{"compound": "Sn₃MgBa₃", "space_group": "C2/m", "system": "face: (2 0 -1)", "method": "r2SCAN+rVV10", "surface energy of the most stable (201̄) termination [J m⁻²]": 0.42, "WF of the (201̄) termination with the lowest surface energy [eV]": 2.39}